Simulation summary

## (101̄0) Ba₃S₂Te surface [P3̄m1], outermost layer a half layer of BaTe, subsurface BaS
r²SCAN+rVV10 results
surface energy: 0.8 J m⁻²

## Au₁₄CuIn [Amm2]
r2SCAN meta-GGA results
intraband plasma frequency: 6.93 eV
root-mean-square Fermi velocity: 10.6 ×10⁵ m/s
bulk resistivity × electron mean free path: 11.5 ×10⁻¹⁶ Ω m²
minimum plasma frequency: 6.70 eV
maximum Drude plasma frequency: 7.21 eV
product of bulk resistivity and mean free path (ρ_0λ) along the optimal axis: 10.8 ×10⁻¹⁶ Ω m²

## CuFrGd₂S₄ [Cmcm]
r²SCAN+rVV10 results
distance to the convex hull: 0.0 meV/atom
crystallographic density D_x: 6.09 g/cm³
formation energy per atom including spin-orbit coupling: -1.868 eV atom⁻¹

## AsBaBrMg [P4/nmm]
vdW-DF results
lowest optical phonon frequency at Γ (imaginary shown as negative): 47.96 1/cm

## Ca₂IrPdZn [Imm2]
PET-OMat-S (machine-learned potential) results
compression modulus: 74 GPa

## Ge₃O₁₂Sb₄ [I4̄3d], valence-band holes
r²SCAN + SOC results
Seebeck coefficient α for a doping density of 1e+18/cm³ at 600 K: 740 μV K⁻¹
Seebeck coefficient α for a doping density of 1e+19/cm³ at 600 K: 542 μV K⁻¹
Seebeck coefficient α for a doping density of 1e+20/cm³ at 600 K: 343 μV K⁻¹
Seebeck coefficient α for a doping density of 1e+21/cm³ at 600 K: 143 μV K⁻¹

## BaNi₃Zn₂ [P6/mmm]
r2SCAN meta-GGA results
intraband plasma frequency: 4.40 eV
root-mean-square Fermi velocity: 5.73 ×10⁵ m/s
bulk resistivity × electron mean free path: 15.2 ×10⁻¹⁶ Ω m²
minimum plasma frequency: 3.07 eV
maximum Drude plasma frequency: 6.26 eV
product of bulk resistivity and mean free path (ρ_0λ) along the optimal axis: 8.22 ×10⁻¹⁶ Ω m²

## MgSrZn₂ [P6₃/mmc]
r2SCAN meta-GGA results
principal EFG component V_zz at the Sr site: -4.72 ×10²¹ V/m²
EFG asymmetry parameter η at the Sr site: 0.00
magnitude of e²qQ/h at the Sr site: 34.8 MHz
highest pure quadrupole resonance frequency of strontium: 5.80 MHz
principal EFG component V_zz at the Mg site: 2.05 ×10²¹ V/m²
EFG asymmetry parameter η at the Mg site: 0.00

## Pr₂S₂Se [P3̄m1]
r²SCAN+rVV10 results
V/N: 27 A^3/atom

## Sr3MgO [Pm-3m]
MN15-L results
remark: doubtful
N(E) within ~0.2 eV of E_F: 0.823 states/eV per atom

## AgAl₃As₂Te₂ [P4̄m2], nickel incorporated on the aluminum sublattice, Wyck. 1d, x/a = 0, y/b = 0, z/c = 0.5
HSE06 hybrid DFT results
remark: further charges may be stable
(−/2−) double acceptor level above the valence band: 1.11 eV
(−/2−) double acceptor level below the conduction band: 0.43 eV

## BiSbTe [Pnma], holes
HSE06 + SOC results
Seebeck coefficient α for a doping density of 1e+18/cm³ at 300 K: -16 μV K⁻¹
Seebeck coefficient α for a doping density of 1e+19/cm³ at 300 K: 0 μV K⁻¹
Seebeck coefficient α for a doping density of 1e+20/cm³ at 300 K: 75 μV K⁻¹
Seebeck coefficient α for a doping density of 1e+21/cm³ at 300 K: 21 μV K⁻¹